First-principles data

Sc2SbTe (R-3m), (10-17) surface
functional: r2SCAN
surface energy: 0.63 J/m2

Sr2ZnGe2O7 (P-421m)
functional: r2SCAN
field gradient Vzz (Sr): -6.34 ×10²¹ V/m²
field gradient's asymmetry (Sr): 0.12
quadrupole coupling size (Sr): 46.8 MHz
highest NQR line (Sr): 7.79 MHz
field gradient Vzz (Zn): 2.10 ×10²¹ V/m²
field gradient's asymmetry (Zn): 0.00

a-B0.68C0.32 (1.972 g/cc)
functional: r2SCAN+rVV10
remark: a learned potential made the glass; this method failed its lab check; its conductivities tend to be low
Allen-Feldman thermal conductivity (600 K): 1.92 W/(m K)

Y(CN2)F (P21/m), O substituting for F
functional: DD-RSH-CAM
remark: further charges may be stable
transition level above valence band (0/-1): 1.43 eV
transition level below conduction band (0/-1): 4.30 eV

WO3 (tungsten(VI) oxide) (Im-3), n-type carriers
functional: HSE06 + spin-orbit coupling
Seebeck coefficient at 900 K (doping 1e+18 per cm³): -650 μV/K
Seebeck coefficient at 900 K (doping 1e+19 per cm³): -453 μV/K
Seebeck coefficient at 900 K (doping 1e+20 per cm³): -268 μV/K
Seebeck coefficient at 900 K (doping 1e+21 per cm³): -109 μV/K

Ti5FeCo4 (P4/mmm)
functional: r2SCAN
remark: metallic, and in good metals electrons carry most of the heat
bulk over shear modulus: 1.71
longitudinal sound speed: 6.40 km/s
transverse sound speed: 3.67 km/s
mean sound speed: 4.08 km/s
Debye temperature: 512 K
minimum lattice thermal conductivity: 1.4 W/(m K)

MnGaAlSe4 (I-4)
functional: r2SCAN+rVV10 shifted to the HSE06 gap
onset of direct absorption at 1 per μm: 3.05 eV
computed onset above band gap: 0.08 eV
onset of direct absorption at 10 per μm: 3.49 eV
direct absorption at 589 nm: 0.00 per μm
efficiency of an ideal solar cell 0.5 μm thick by direct absorption: 4.0 %

Bi2Mo3O12 (dibismuth trimolybdenum dodecaoxide) (P21/c)
functional: r2SCAN
vibrational free energy (50 K): 67 meV/atom
vibrational free energy (100 K): 64 meV/atom
vibrational free energy (200 K): 52 meV/atom
vibrational free energy (298 K): 32 meV/atom
vibrational free energy (600 K): -64 meV/atom
vibrational free energy (1000 K): -246 meV/atom

MgAlPSe (R3m)
functional: PBEsol
volume: 23.0 Å³/atom

CdCr2Te2 (P-4m2)
functional: r2SCAN
density: 5.59 g/cm³
energy above competing phases: 280 meV/atom
cohesive energy: 2.63 eV/atom
states at Fermi level: 0.25 per eV per atom

amorphous Ge25As14Te33Se28
functional: r2SCAN+rVV10
remark: a learned potential made the glass
electronic dielectric constant: 10.7
static dielectric constant: 16.5

tetragonal Pr2MoO6 (I41/acd)
functional: r2SCAN
bulk modulus: 110 GPa

Mg2ScAsSe2 (P3m1)
functional: HSE06
computed least direct gap: 2.44 eV

SrLaAuS3 (Cmcm)
functional: HSE06
computed band gap: 2.52 eV

YVB4 (Pbam)
functional: PBEsol
plasma energy: 1.8 eV
root mean square Fermi speed: 0.27 ×10⁶ m/s
coupling weighted logarithmic mean phonon energy: 43 meV
coupling weighted root mean square phonon energy: 54 meV
lambda times mean square phonon energy: 380 meV²
phonon energy below which half of lambda lies: 43 meV

defect chalcopyrite zinc indium selenide(110) surface, outermost layer a half layer of ZnIn, subsurface Se, from the bulk band edges
functional: r2SCAN+rVV10
surface ionization energy: 5.98 eV